Calculated properties

Q: What does r2SCAN give for Ca4Mg3Ga (P4/mmm, tetragonal)?
A: The 4s orbital population per Ga atom (occupied states) is 1.7, the barycentre of the filled part of the Ga 4s band referenced to the Fermi energy is -5.73 eV, the 4p orbital population per Ga atom (occupied states) is 3.1 and the barycentre of the filled part of the Ga 4p band referenced to the Fermi energy is -1.32 eV.

Task: estimate the r2SCAN result for Zn(HSeO3)2 (P2_1/c, monoclinic).
Answer: 2p orbital population per O atom (occupied states) 5.0 and centre of gravity of the occupied O 2p states with respect to the top of the valence band -2.87 eV

Q: What does r2SCAN+rVV10 give for C12H10Br2N2 (P2_1/c, monoclinic)?
A: The 4p orbital population per Br atom (occupied states) is 5.1 and the centre of gravity of the occupied Br 4p states with respect to the top of the valence band is -1.80 eV.

Q: What does r2SCAN give for MgSO4 (Cmcm)?
A: The 3p orbital population per S atom (occupied states) is 1.2, the centre of gravity of the occupied S 3p states with respect to the top of the valence band is -6.34 eV, the 2p orbital population per O atom (occupied states) is 5.0 and the centre of gravity of the occupied O 2p states with respect to the top of the valence band is -3.04 eV.

Q: What does r2SCAN give for V2MnCoIr2Al2 (P-4m2, tetragonal)?
A: The 3d orbital population per V atom (occupied states) is 3.9, the barycentre of the filled part of the V 3d band referenced to the Fermi energy is -2.62 eV, the 3d orbital population per Mn atom (occupied states) is 5.8, the barycentre of the filled part of the Mn 3d band referenced to the Fermi energy is -2.59 eV, the 3d orbital population per Co atom (occupied states) is 7.8 and the barycentre of the filled part of the Co 3d band referenced to the Fermi energy is -2.44 eV.

Task: estimate the r2SCAN+rVV10 result for K3LaCe2Se6 (C2/m).
Answer: 3p orbital population per K atom (occupied states) 6.0, centre of gravity of the occupied K 3p states with respect to the top of the valence band -14.29 eV, 5d orbital population per La atom (occupied states) 1.7, 4f orbital population per La atom (occupied states) 0.2, centre of gravity of the occupied La 4f states with respect to the top of the valence band -2.08 eV and 5d orbital population per Ce atom (occupied states) 1.7

Task: estimate the r2SCAN+rVV10 result for BiTiAsO5 (P-1, triclinic).
Answer: 4s orbital population per As atom (occupied states) 1.3, centre of gravity of the occupied As 4s states with respect to the top of the valence band -6.99 eV, 4p orbital population per As atom (occupied states) 1.7, centre of gravity of the occupied As 4p states with respect to the top of the valence band -4.20 eV, 2p orbital population per O atom (occupied states) 4.9 and centre of gravity of the occupied O 2p states with respect to the top of the valence band -3.18 eV

Task: estimate the r2SCAN result for BaSrCuGeSi2 (Fmmm, orthorhombic).
Answer: 4p orbital population per Ge atom (occupied states) 3.5, barycentre of the filled part of the Ge 4p band referenced to the Fermi energy -2.56 eV, 3p orbital population per Si atom (occupied states) 3.4 and barycentre of the filled part of the Si 3p band referenced to the Fermi energy -2.53 eV